Computed values

Q: What does PBEsol give for Al4Cu2Rh (#139)?
A: The wavenumber of the lowest-lying optical phonon at the Brillouin zone centre (negative if imaginary) is 52.66 1/cm, the phonon-limited basal-plane resistivity at room temperature is 13.19 micro-ohm cm, the phonon contribution to the c-axis resistivity at room temperature is 12.40 micro-ohm cm, the electron-phonon coupling constant λ is 0.423 and the electron mean free path (EMFP) at room temperature is 9.535 nm.

Q: What does r2SCAN give for B2C2Mg (#58) ([010]–[001] shear strain: +3.6%)?
A: The wavenumber of the lowest-lying optical phonon at the Brillouin zone centre (negative if imaginary) is 151.3 1/cm, the average ε∞ is 7.720 and the directionally averaged long-wavelength refractive index is 2.779.

Task: estimate the HSE12s result for iron monosilicide (FeSi) (#221) (+2% biaxial strain parallel to (110), zero out-of-plane strain).
Answer: wavenumber of the lowest-lying optical phonon at the Brillouin zone centre (negative if imaginary) 270.1 1/cm

Task: estimate the SevenNet-0 (machine-learned potential) result for Hf2Si6W (#21).
Answer: wavenumber of the lowest-lying optical phonon at the Brillouin zone centre (negative if imaginary) 74.84 1/cm

Q: What does HSE06+D3 give for Cl2GaI (#12) (at 1.5 GPa)?
A: The wavenumber of the lowest-lying optical phonon at the Brillouin zone centre (negative if imaginary) is 33.60 1/cm.

Q: What does PBEsol give for Au2CuSbSe4 (#121) (at 2 GPa)?
A: The wavenumber of the lowest-lying optical phonon at the Brillouin zone centre (negative if imaginary) is 17.92 1/cm.

Q: What does PBEsol give for Nb5V (#65)?
A: The wavenumber of the lowest-lying optical phonon at the Brillouin zone centre (negative if imaginary) is 119.3 1/cm.

Q: What does PBEsol give for Al2KNbO6 (#146)?
A: The wavenumber of the lowest-lying optical phonon at the Brillouin zone centre (negative if imaginary) is 174.7 1/cm, the average ε∞ is 4.240, the directionally averaged long-wavelength refractive index is 2.059 and the ne − no is -0.099.

Q: What does PBEsol give for Bi2O6SrZr (#146) (at 6 GPa)?
A: The wavenumber of the lowest-lying optical phonon at the Brillouin zone centre (negative if imaginary) is 97.88 1/cm, the average ε∞ is 5.912, the directionally averaged long-wavelength refractive index is 2.432 and the ne − no is -0.108.

Task: estimate the HISS result for BrF2Rb (#166) ((0001) in-plane biaxial strain of -0.75%).
Answer: wavenumber of the lowest-lying optical phonon at the Brillouin zone centre (negative if imaginary) 72.07 1/cm

Q: What does rVV10 give for Se2TaTe2W (#156) ((0001) in-plane biaxial strain of +0.5%)?
A: The wavenumber of the lowest-lying optical phonon at the Brillouin zone centre (negative if imaginary) is 18.01 1/cm.

Q: What does SevenNet-l3i5+D3(BJ) (machine-learned potential) give for BrCl2Tl (#8) (at 1.5 GPa)?
A: The wavenumber of the lowest-lying optical phonon at the Brillouin zone centre (negative if imaginary) is 30.85 1/cm.